Within r2SCAN meta-GGA, CsSbF6 (space group R-3) is found to have a unit-cell volume (hexagonal axes) of 433.4 Å³, a number of atoms in the cell of 24 and a volume per atom of 18.06 Å³. Within SevenNet-l3i5 (machine-learned potential), tetragonal S1 Zn1 (space group I4/m, no. 87) is found to have a unit-cell volume (Z = 8) of 385.5 Å³. Within DFT (PBEsol), monoclinic Cu1 Sn3 (space group C2/m, no. 12) is found to have a unit-cell volume of 180.7 Å³ and a number of formula units Z of 2. Cd4HfGeO8 (space group C2/m) was studied in DFT (PBEsol), where its unit-cell volume equals 375.0 Å³, its number of atoms in the cell equals 28 and its volume per atom equals 13.39 Å³. Within r2SCAN+rVV10, orthorhombic Hg4 S3 Te1 (space group Pmn2_1, no. 31) is found to have a unit-cell volume of 442.7 Å³ and a number of formula units Z of 2. Within PET-OMAD-S (machine-learned potential), monoclinic Hf2 S6 Zr1 (space group Cm, no. 8) is found to have a unit-cell volume of 391.6 Å³ and a number of formula units Z of 2. Within DFT (PBEsol), monoclinic Ag1 Au6 Fe2 (space group C2/m, no. 12) is found to have a unit-cell volume (Z = 2) of 286.8 Å³ and a volume per atom of 15.93 Å³. triclinic Al1 Se3 Te1 Tl1 Zn1 (space group P1, no. 1) was studied in PET-OMat-S (machine-learned potential), where its unit-cell volume (7 atoms) equals 201.0 Å³. orthorhombic Cu2 Sn1 Te3 (space group Imm2, no. 44) was studied in r2SCAN+rVV10, where its unit-cell volume (12 atoms) equals 338.6 Å³. Within r2SCAN+rVV10, Tl2PbHgF6 (space group R3) is found to have a unit-cell volume (hexagonal axes) of 542.4 Å³, a number of atoms in the cell of 30 and a volume per atom of 18.08 Å³. tetragonal Ca1 Ga2 S4 (space group I4/m, no. 87) was studied in DFT (PBEsol), where its unit-cell volume (Z = 2) equals 321.9 Å³ and its volume per atom equals 22.99 Å³. Within PET-OMat-S (machine-learned potential), tetragonal Ag8 Sc1 Zr1 (space group P4/m, no. 83) is found to have a unit-cell volume of 182.8 Å³, a number of atoms in the cell of 10 and a volume per atom of 18.28 Å³. hexagonal Cr1 K1 O2 (space group P6_3/mmc, no. 194) was studied in r2SCAN meta-GGA, where its unit-cell volume (Z = 2) equals 95.36 Å³. NiAu2 (space group Cmcm) was studied in SCAN, where its unit-cell volume (Z = 4) equals 177.6 Å³. Si7C7H9 (space group Cm) was studied in r2SCAN meta-GGA, where its unit-cell volume equals 1020 Å³ and its number of formula units Z equals 4. Within DFT (PBEsol), orthorhombic Al2 Ga1 Ni3 Zr3 (space group Amm2, no. 38) is found to have a unit-cell volume (Z = 2) of 278.3 Å³. Within r2SCAN meta-GGA, orthorhombic Co3 Pt1 Sc4 (space group Pmmm, no. 47) is found to have a unit-cell volume (Z = 1) of 129.3 Å³ and a volume per atom of 16.16 Å³. Within mBEEF, tetragonal Cu1 Ga5 Zr1 (space group P4/mmm, no. 123) is found to have a unit-cell volume (7 atoms) of 115.5 Å³. Within r2SCAN meta-GGA, cubic Al1 Cu1 Ir1 Pt1 (space group F-43m, no. 216) is found to have a unit-cell volume (Z = 4) of 214.4 Å³. MoNi2Al (space group Fm-3m) was studied in r2SCAN meta-GGA, where its unit-cell volume (16 atoms) equals 201.4 Å³. Within r2SCAN meta-GGA, rhombohedral Cr1 F6 Hg1 (space group R-3, no. 148) is found to have a unit-cell volume (hexagonal axes) of 324.4 Å³ and a number of formula units Z of 3. Within AM05, rhombohedral Al1 Ge1 S2 (space group R-3m, no. 166) is found to have a unit-cell volume (hexagonal axes) of 233.7 Å³ and a number of formula units Z of 3. Cd3B2Sn3C2 (space group P-6m2) was studied in SevenNet-l3i5 (machine-learned potential), where its unit-cell volume (10 atoms) equals 182.4 Å³. LaBiIn2Te4 (space group P2/m) was studied in r2SCAN+rVV10, where its unit-cell volume equals 279.0 Å³, its number of formula units Z equals 1 and its volume per atom equals 34.88 Å³.